Calculated properties

Calculations on BaZnS2 (Pnma) with r2SCAN+rVV10 yield a bulk over shear modulus of 2.01, a longitudinal sound speed of 4.53 km/s, a transverse sound speed of 2.48 km/s, a mean sound speed of 2.76 km/s, a Debye temperature of 283 K and a minimum lattice thermal conductivity of 0.63 W/(m K).
With r²SCAN, we obtain for NpB6O12 (R-3, rhombohedral) a bulk modulus of 43 GPa.
With r²SCAN, we obtain for cinnabar-type HgTe (+3.6% shear, axes [11-20] and [0001]) a lowest optical phonon at the zone centre (negative if imaginary) of 20.65 cm⁻¹.
Calculations on Th6AsSe2S3 (C2/m) with r²SCAN yield a states at Fermi level with spin-orbit coupling of 0.58 per eV per atom.
With r²SCAN, we obtain for Ga2Ni2Y (I4/mmm, tetragonal) a formation energy of -0.56 eV per atom.
With DFT-LDA, we obtain for Al3B3N4As2 (P3m1, trigonal) (-1.5% biaxial strain parallel to (0001)) a density of states within about 0.4 eV of the Fermi level of 0.098 states/eV per atom.
Calculations on Bi4PtRh3Sr2 (P-4m2, tetragonal) with r2SCAN+rVV10 yield an absorption of a small sphere in water (400 to 700 nm) of 26 μm²/μm³ and an absorption of a small sphere in water (700 to 1350 nm) of 7.6 μm²/μm³.
Calculations on Tl2CuSe2O6 (C2/m, monoclinic) with r2SCAN+rVV10 shifted to the HSE06 gap yield a refractive index at 589 nm (along c) of 2.03, a refractive index at 589 nm (perpendicular to the bc plane) of 2.15 and a refractive index at 589 nm (along b) of 2.23.